We ran r2SCAN with HSE06 band edges on an Y self-interstitial in Gd2S3-type yttrium sesquioxide (under the most favorable growth conditions for the defect) (remark: further charges may be stable) and found that its defect formation energy ΔHD,q (q = +3, EF = EV) is -5.13 eV.
When Au vacancy in KAu(IO3)4 in C2 (in equilibrium with the phases into which the crystal would decompose) is calculated with r2SCAN with HSE06 band edges (remark: further charges may be stable), the defect formation energy ΔHD,q (q = +3, EF = EV) is -1.05 eV, the defect formation energy ΔHD,q (q = +2, EF = EV) is -0.13 eV, the defect formation energy ΔHD,q (q = +1, EF = EV) is 0.72 eV, the defect formation energy ΔHD,q (q = 0, EF = EV) is 2.87 eV and the defect formation energy ΔHD,q (q = -1, EF = EV) is 4.69 eV.
We ran r2SCAN with HSE06 band edges on a N self-interstitial in Al3NO3 in R-3m (under the most favorable growth conditions for the defect) (remark: further charges may be stable) and found that its defect formation energy ΔHD,q (q = -3, EF = EV) is 16.48 eV.
When Al on Si's site in 21R-SiC in R3m (site 3a at 0 0 0.24, in the growth that favours it most) is calculated with r2SCAN with HSE06 band edges (remark: further charges may be stable), the defect formation energy ΔHD,q (q = -1, EF = EV) is 2.16 eV.
We ran r2SCAN with HSE06 band edges on substitutional Ru on the Ti site in rhombohedral barium metatitanate (under the most favorable growth conditions for the defect) (remark: further charges may be stable) and found that its defect formation energy ΔHD,q (q = +4, EF = EV) is -4.01 eV, its defect formation energy ΔHD,q (q = +3, EF = EV) is -3.56 eV, its defect formation energy ΔHD,q (q = +2, EF = EV) is -2.87 eV, its defect formation energy ΔHD,q (q = +1, EF = EV) is -1.98 eV, its defect formation energy ΔHD,q (q = 0, EF = EV) is 0.21 eV and its defect formation energy ΔHD,q (q = -1, EF = EV) is 2.69 eV.
When a missing As atom in As4FeSi4 in P1 (under growth conditions most conducive to the defect, on the 1a site at (0.16, 0.02, 0.31)) is calculated with r2SCAN with HSE06 band edges (remark: further charges may be stable), the defect formation energy ΔHD,q (q = +1, EF = EV) is 1.69 eV, the defect formation energy ΔHD,q (q = 0, EF = EV) is 2.42 eV, the defect formation energy ΔHD,q (q = -1, EF = EV) is 3.41 eV, the defect formation energy ΔHD,q (q = -2, EF = EV) is 4.83 eV and the defect formation energy ΔHD,q (q = -3, EF = EV) is 6.15 eV.
We ran r2SCAN with HSE06 band edges on a Ti self-interstitial in columbite titanium(IV) oxide (under the most favorable growth conditions for the defect) (remark: further charges may be stable) and found that its defect formation energy ΔHD,q (q = +4, EF = EV) is -11.91 eV, its defect formation energy ΔHD,q (q = +3, EF = EV) is -8.89 eV, its defect formation energy ΔHD,q (q = +2, EF = EV) is -5.76 eV and its defect formation energy ΔHD,q (q = +1, EF = EV) is -2.29 eV.
When interstitial H in Ba2BiInS5 in Cmc2_1 (under the most favorable growth conditions for the defect) is calculated with r2SCAN+rVV10 with HSE06 band edges, the defect formation energy ΔHD,q (q = +1, EF = EV) is 0.10 eV and the defect formation energy ΔHD,q (q = -1, EF = EV) is 3.47 eV.
We ran r2SCAN with HSE06 band edges on C on O's site in Lu2O2(O2) in C2/m (site 4i at 0.4 0 0.55, in equilibrium with the phases into which the crystal would decompose) and found that its defect formation energy ΔHD,q (q = +2, EF = EV) is 4.98 eV, its defect formation energy ΔHD,q (q = +1, EF = EV) is 6.60 eV, its defect formation energy ΔHD,q (q = -1, EF = EV) is 9.34 eV and its defect formation energy ΔHD,q (q = -2, EF = EV) is 12.53 eV.
When antisite Cd on the Ge sublattice in wurtzite-derived cadmium germanium nitride (in equilibrium with the competing phases the host would decompose into) is calculated with r2SCAN with HSE06 band edges (remark: further charges may be stable), the defect formation energy ΔHD,q (q = -1, EF = EV) is 6.44 eV and the defect formation energy ΔHD,q (q = -2, EF = EV) is 8.24 eV.
When antisite In on the Ba sublattice in barium indium niobate in Fm-3m (under the most favorable growth conditions for the defect) is calculated with r2SCAN with HSE06 band edges, the defect formation energy ΔHD,q (q = 0, EF = EV) is 2.06 eV and the defect formation energy ΔHD,q (q = -1, EF = EV) is 4.39 eV.
We ran r2SCAN with HSE06 band edges on F on O's site in Ruddlesden-Popper Sr2SnO4 in I4/mmm (site 4e at 0 0 0.16, in the growth that favours it most) and found that its defect formation energy ΔHD,q (q = +1, EF = EV) is -2.28 eV and its defect formation energy ΔHD,q (q = -1, EF = EV) is 5.48 eV.
We ran r2SCAN with HSE06 band edges on Al on Mg's site in CaMg2As2 in P-3m1 (in the growth that favours it most) and found that its defect formation energy ΔHD,q (q = +1, EF = EV) is -0.85 eV and its defect formation energy ΔHD,q (q = 0, EF = EV) is 1.03 eV.
We ran r2SCAN with HSE06 band edges on interstitial N in Hf2N2Se in P63/mmc (in the growth that favours it most) and found that its defect formation energy ΔHD,q (q = +1, EF = EV) is 4.08 eV, its defect formation energy ΔHD,q (q = 0, EF = EV) is 4.66 eV, its defect formation energy ΔHD,q (q = -1, EF = EV) is 5.00 eV, its defect formation energy ΔHD,q (q = -2, EF = EV) is 6.59 eV and its defect formation energy ΔHD,q (q = -3, EF = EV) is 7.19 eV.
When a missing Se atom in Ag2CaSe4Si in I222 (under the most favorable growth conditions for the defect) is calculated with r2SCAN+rVV10 with HSE06 band edges (remark: further charges may be stable), the defect formation energy ΔHD,q (q = 0, EF = EV) is 1.21 eV.
When substitutional N on the Te site in B1 lead monotelluride (under the most favorable growth conditions for the defect) is calculated with r2SCAN+rVV10 with HSE06 band edges, the defect formation energy ΔHD,q (q = +1, EF = EV) is 3.83 eV, the defect formation energy ΔHD,q (q = 0, EF = EV) is 3.50 eV and the defect formation energy ΔHD,q (q = -1, EF = EV) is 3.50 eV.